At the PET-OMAD-S (machine-learned potential) level, CaCu5-type SrCu5 shows a conventional cell volume (Z = 1) of 91.82 Å³ and a volume per atom of 15.30 Å³.
According to DFT-HSE06, Ag2 Cd1 Ge1 Se4 in Pc has a cell volume V of 428.0 Å³ and a number of atoms in the cell of 16.